First-principles data

crystal & space group & case & functional & result \\
\hline
CoFe$_4$B$_2$P & I4/mcm & (102) face & r2SCAN meta-GGA & surface energy per unit area 2.0 J/m2 \\
GdOBr & P4/nmm & - & r²SCAN+rVV10 & exfoliation energy 18.9 meV/Å^2; E$_{exfol}$/atom 47 meV per atom; depth of the monolayer valence band maximum below the vacuum level 7.52 eV; depth of the monolayer conduction band minimum below the vacuum level 3.07 eV; monolayer thickness excluding van der Waals radii 5.61 Å \\
MnAuZn2 & I-4m2 & (100) surface, 8.0 Å film & DFT (PBEsol) & WF 4.5 eV \\
Bi$_3$In$_4$Ca$_2$ & C2/m & - & r²SCAN+rVV10 & spectral extent of optical hyperbolicity 0.00 eV; mean imaginary dielectric constant ε₂ due to interband transitions at wavelengths of 800 to 2500 nm 62 \\